Calculated properties

HSEsol gives AlC3Nb4 in P63/mmc, no. 194 a cell volume V of 201.3 Å³ and a number of atoms in the cell of 16. r2SCAN meta-GGA gives Ca2F2S in I4/mmm, no. 139 a conventional cell volume of 164.5 Å³ and a number of formula units Z of 2. BLYP predicts that V2CGe in P63/mmc has a unit cell volume (Z = 2) of 99.81 Å³. DFT (PBE) gives ThB4 in P4/mbm a unit cell volume of 216.6 Å³, a number of atoms in the cell of 20 and a volume per atom of 10.83 Å³. r2SCAN meta-GGA predicts that double perovskite Ba2NbO6Sc in Fm-3m, no. 225 has a volume of the conventional unit cell (Z = 4) of 560.4 Å³. r²SCAN+rVV10 gives Cl15FeZr6 in Im-3m, no. 229 a conventional cell volume of 1054 Å³ and a number of atoms in the cell of 44. r²SCAN+D3(BJ) predicts that Al2BaO6Pb in R-3, no. 148 has a cell volume V (hexagonal axes, 30 atoms) of 444.8 Å³. r2SCAN meta-GGA predicts that Au2Ga3Y3 in Cmcm, no. 63 has a unit cell volume of 685.1 Å³, a number of formula units Z of 4 and a volume per atom of 21.41 Å³. MACE-MPA-0 (machine-learned potential) predicts that AsCoNi in P-62m, no. 189 has a conventional cell volume of 110.9 Å³, a number of atoms in the cell of 9 and a volume per atom of 12.32 Å³. r2SCAN meta-GGA predicts that FeLa2MnSi4 in Amm2, no. 38 has a cell volume (16 atoms) of 305.1 Å³. DFT (PBEsol) gives Al5PSb4 in R3m a cell volume (hexagonal axes) of 819.3 Å³, a number of atoms in the cell of 30 and a volume per atom of 27.31 Å³. PET-OMat-S (machine-learned potential) predicts that BiSbU in P4/nmm, no. 129 has a unit cell volume of 172.4 Å³, a number of atoms in the cell of 6 and a volume per atom of 28.73 Å³. r2SCAN meta-GGA gives IRh2Sn2 in I4/mmm, no. 139 a cell volume (Z = 2) of 245.9 Å³ and a volume per atom of 24.59 Å³. r2SCAN meta-GGA gives AgAl4Cs3O8 in Pca21, no. 29 a volume of the conventional unit cell (64 atoms) of 1046 Å³. DFT (PBEsol) gives NiRhSb2Sr in P4/nmm, no. 129 a volume of the unit cell of 206.6 Å³ and a number of atoms in the cell of 10. r2SCAN meta-GGA gives Ba2Ga3Sn in Fmmm a volume of the unit cell (48 atoms) of 1460 Å³ and a volume per atom of 30.42 Å³. r2SCAN meta-GGA predicts that InB3N4 in P-43m has a unit cell volume of 64.25 Å³ and a number of formula units Z of 1. rigid-ion Morse (force field) predicts that O6Si2Sn in C222, no. 21 has a volume of the conventional unit cell (18 atoms) of 302.5 Å³ and a volume per atom of 16.81 Å³. GAM gives Co2Ga4IrNi in R-3m, no. 166 a unit cell volume (hexagonal axes, Z = 3) of 305.5 Å³ and a volume per atom of 12.73 Å³. r2SCAN meta-GGA predicts that CaCu3Li2Y4 in P4/mmm, no. 123 has a volume of the unit cell of 237.4 Å³ and a number of atoms in the cell of 10. DFT (PBEsol) gives Ba3SrRh2O9 in P-3m1 a unit cell volume of 228.1 Å³ and a number of atoms in the cell of 15. r2SCAN meta-GGA predicts that orthorhombic NiGe in Pnma has a unit cell volume of 106.3 Å³ and a number of atoms in the cell of 8. r²SCAN+rVV10 predicts that FeNaSe2 in C2/c, no. 15 has a cell volume V (16 atoms) of 380.5 Å³. DFT (PBEsol) gives FeLiSe2 in R-3m, no. 166 a unit cell volume (hexagonal axes, Z = 3) of 197.1 Å³. DFT-LDA gives Cd3Hg3Se5Te in P3m1 a unit cell volume of 345.4 Å³ and a number of atoms in the cell of 12. DFT (PBEsol) predicts that HfCoPt2 in P4/mmm (remark: doubtful: it relaxed to a cell whose proportions differ from the given one's by over 8%) has a unit cell volume (4 atoms) of 58.82 Å³. r²SCAN+rVV10 predicts that Er2LaNa3Te6 in C2/m, no. 12 has a unit-cell volume of 760.8 Å³ and a number of formula units Z of 2. DFT (PBEsol) gives Ba3HfSb6Zr2 in C2/m, no. 12 a cell volume V of 744.3 Å³ and a number of atoms in the cell of 24. HSE06 hybrid DFT predicts that GaLaSe2 in Pm, no. 6 has a unit cell volume of 98.96 Å³ and a number of atoms in the cell of 4. r2SCAN meta-GGA predicts that Mo3O6Y in C2/m, no. 12 has a unit cell volume of 238.4 Å³ and a number of formula units Z of 2. r2SCAN meta-GGA gives metallic silver (Ag) in Fm-3m, no. 225 a unit-cell volume of 69.32 Å³, a number of atoms in the cell of 4 and a volume per atom of 17.33 Å³. r2SCAN meta-GGA gives N2Te3Y4 in P21/c, no. 14 a cell volume (36 atoms) of 942.8 Å³.